First-principles data

compound & functional & remark & result \\
\hline
fcc Cu(111)/4H SiC(10-10) stack & r2SCAN+rVV10 & this method failed a lab check: work of separation & work of separation 2.93 J/m2 \\
P-3m1 MgI2(01-11) on R-3m Sr2NI(10-11), fit 2 & r2SCAN+rVV10 & - & work of separation 0.345 J/m2; shortest nearest-neighbour distance across the interface 2.81 Å; interfacial dipole energy -0.247 eV \\
P63/mmc MoSe2(0001) on P21/c Ba3As14(011) & r2SCAN+rVV10 & - & work of separation 0.15 J/m2; shortest nearest-neighbour distance across the interface 2.99 Å; interfacial dipole energy 0.34 eV \\
D88 Ti5Si3(10-10)/orthorhombic Mo2C(010) stack & r2SCAN+rVV10 & - & work of separation 5.27 J/m2; shortest nearest-neighbour distance across the interface 2.03 Å; ΔΦ (Ti5Si3 relative to Mo2C) -0.624 eV \\
IrO2(101) with an Ir(001) overlayer & r2SCAN+rVV10 & - & work of separation 3.45 J/m2; work of adhesion (capped at twice the metal surface energy) 3.45 J/m2; angle of contact 92 deg; interface spacing 1.61 Å \\
orthorhombic TiSi(001)/delafossite PtCoO2(0001) stack & r2SCAN+rVV10 & - & work of separation 5.80 J/m2; shortest nearest-neighbour distance across the interface 2.28 Å; ΔΦ (TiSi relative to PtCoO2) -1.30 eV \\
rhombohedral ZnPdF6(0001)/hexagonal WSe2(0001) stack & r2SCAN+rVV10 & - & work of separation 0.48 J/m2; shortest nearest-neighbour distance across the interface 2.92 Å; interfacial dipole energy 2.99 eV \\
rhombohedral Ti5Al2C3(0001)/hexagonal Zr5Al3C(0001) stack & r2SCAN+rVV10 & - & work of separation 3.69 J/m2; shortest nearest-neighbour distance across the interface 2.77 Å; ΔΦ (Ti5Al2C3 relative to Zr5Al3C) 0.466 eV \\
Pm-3m NbRh3(111) on R-3 Te4O9(0001) & r2SCAN+rVV10 & this method failed a lab check: work of separation & work of separation 1.73 J/m2 \\
Cmcm Zr3AlN(010) on P6/mmm MgB2(10-10) & r2SCAN+rVV10 & - & work of separation 5.22 J/m2; shortest nearest-neighbour distance across the interface 2.17 Å; ΔΦ (Zr3AlN relative to MgB2) -0.57 eV \\
orthorhombic InBr(110)/orthorhombic InI(010) stack & r2SCAN+rVV10 & - & work of separation 0.330 J/m2; shortest nearest-neighbour distance across the interface 3.30 Å; interfacial dipole energy -0.0235 eV \\
C2/m CuNbO3(110) on P-4m2 HgCdTe2(001) [zincblende (100)] & r2SCAN+rVV10 & - & work of separation 0.527 J/m2; shortest nearest-neighbour distance across the interface 2.59 Å; interfacial dipole energy 0.644 eV \\
P6/mmm YGa2(10-11) on Fm-3m CaSe(100) & r2SCAN+rVV10 & this method failed a lab check: work of separation & work of separation 0.66 J/m2 \\
P63mc ZnS(10-10) [4H polytype] on P-3m1 SnS2(0001) & r2SCAN+rVV10 & - & work of separation 0.29 J/m2; shortest nearest-neighbour distance across the interface 2.53 Å; interfacial dipole energy 0.53 eV \\
Fm-3m BaTe(100) on Fmmm Cs2P3(100) & r2SCAN+rVV10 & - & work of separation 0.25 J/m2; shortest nearest-neighbour distance across the interface 3.25 Å; interfacial dipole energy 0.87 eV \\
orthorhombic Sr2Si(100)/InSe(0001) [P-6m2] stack & r2SCAN+rVV10 & - & work of separation 0.535 J/m2; shortest nearest-neighbour distance across the interface 3.11 Å; interfacial dipole energy -2.00 eV \\